Calculated properties

| compound | space group | system | functional | remark | mean in-plane stress, positive in tension [GPa] |
|---|---|---|---|---|---|
| MgAgCl3 | R-3, rhombohedral | (0001) in-plane biaxial strain of +1.5% | PBEsol+D3(BJ) | doubtful: it relaxed to a cell whose proportions differ from the given one's by over 8% | 1.226 |